Calculated properties

crystal  symmetry  system  method  result
InCuCa2  P4/mmm  using the Ca2AgIn cell parameters  DFT (PBEsol)  electronic DOS in a window of about ±0.2 eV centered on the Fermi energy 0.709 states/eV per atom; direction-averaged Drude plasma frequency 5.405 eV; free-carrier plasma energy in the ab plane 5.732 eV; intraband plasma energy for polarisation parallel to the c axis 4.685 eV; ρ0λ averaged over transport directions 12.03 10⁻¹⁶ Ω m²; basal-plane ρλ 11.76 10⁻¹⁶ Ω m²
AlLaSi2  P-3m1  (11-20) surface, 8.3 Å thin film  rev-vdW-DF2  electronic DOS in a window of about ±0.2 eV centered on the Fermi energy 0.391 states/eV per atom
Zn3Pd  Pm-3m  (111) surface, 8.8 Å thin film  r2SCAN+rVV10  electronic DOS in a window of about ±0.2 eV centered on the Fermi energy 0.435 states/eV per atom
WV  Fd-3m  -  DFT-LDA  electronic DOS in a window of about ±0.2 eV centered on the Fermi energy 0.824 states/eV per atom; mean Fermi velocity ⟨vF⟩ 5.552 10⁵ m/s
CuHgGe2P3As  P1  -  HSE06 hybrid DFT  electronic DOS in a window of about ±0.2 eV centered on the Fermi energy 0.380 states/eV per atom
CaFeNiSi2  I-4m2  -3% biaxial strain in the (001) plane  HSE06 hybrid DFT  electronic DOS in a window of about ±0.2 eV centered on the Fermi energy 0.241 states/eV per atom; strain energy 24.17 meV/atom; direction-averaged in-plane stress σip (positive for tension) -8.851 GPa
Ga3Rh2PtSc3  P-62m  -  DFT-LDA  electronic DOS in a window of about ±0.2 eV centered on the Fermi energy 0.695 states/eV per atom
Ba5O4  I4/m  -  r2SCAN meta-GGA  electronic DOS in a window of about ±0.2 eV centered on the Fermi energy 0.330 states/eV per atom